* TlUO3F [P21/m]: r²SCAN hole effective mass at 2° from the a axis 3.4 m_0, hole effective mass along the b axis 7.5 m_0, valence-band hole effective mass at an angle of 2° to the reciprocal axis c* 23 m_0
* MgRuB [Cmcm]: r²SCAN Ru 4d contribution to N(E_F) in states per eV per Ru atom 0.42, B 2p contribution to N(E_F) in states per eV per B atom 0.25
* Pt2CuIn [I4/mmm]: HSE06 (remark: doubtful: it includes the strain energy of another functional's geometry) formation energy from the elements -0.54 eV per atom
* CdAuO2 [P-1]: HSEsol magnetic moment 0.00 μ_B/atom